DFT results

Ti4Ag3 [I4/mmm] by r2SCAN meta-GGA → energy above hull 1 meV/atom, cohesive energy 3.96 eV/atom, states at Fermi level 0.51 per eV per atom, unenhanced Sommerfeld coefficient 8.47 mJ/(mol K²), density 7.14 g/cm³